Simulation summary

* Ni2CaB [P6_222, No. 180]: r2SCAN meta-GGA quadrupole coupling size (Ni) 12.1 MHz, highest NQR line (Ni) 6.07 MHz, field gradient Vzz (B) -1.23 ×10²¹ V/m², field gradient's asymmetry (B) 0.40, quadrupole coupling size (B) 1.20 MHz, highest NQR line (B) 0.617 MHz
* InRh5Ca2As2 [P4/mbm, No. 127]: r2SCAN meta-GGA quadrupole coupling size (In) 33.3 MHz, highest NQR line (In) 5.55 MHz, field gradient Vzz (As) -2.35 ×10²¹ V/m², field gradient's asymmetry (As) 0.16, quadrupole coupling size (As) 17.7 MHz, highest NQR line (As) 8.88 MHz
* C12H18MoN6O3 [R-3, No. 148]: r²SCAN+rVV10 quadrupole coupling size (O) 1.72 MHz, highest NQR line (O) 0.510 MHz
* Ga8Mn4Ca [I4/mmm, No. 139]: r2SCAN meta-GGA quadrupole coupling size (Mn) 38.7 MHz, highest NQR line (Mn) 11.3 MHz
* Mg3AsN [R-3c, No. 167]: r2SCAN meta-GGA quadrupole coupling size (As) 2.76 MHz, highest NQR line (As) 1.38 MHz, field gradient Vzz (N) -0.10 ×10²¹ V/m², field gradient's asymmetry (N) 0.00, quadrupole coupling size (N) 0.049 MHz, highest NQR line (N) 0.037 MHz
* C15H18ClNO2 [P-1, No. 2]: r²SCAN+rVV10 quadrupole coupling size (Cl) 67.8 MHz, highest NQR line (Cl) 34.0 MHz
* LaN (lanthanum nitride) [Pmmn, No. 59]: r2SCAN meta-GGA quadrupole coupling size (N) 0.112 MHz, highest NQR line (N) 0.094 MHz
* CdCaCs2I6 [P-3m1, No. 164]: r²SCAN+rVV10 quadrupole coupling size (I) 313 MHz, highest NQR line (I) 89.0 MHz